First-principles data

We ran r2SCAN+rVV10 on LiRh [P-6m2, No. 187] and found that its volume of the conventional unit cell is 25.98 Å³ and its number of formula units Z is 1.